PtIBr in P21/c by r2SCAN+D4 -> cell volume V 365.8 Å³, number of formula units Z 4, volume per atom 30.48 Å³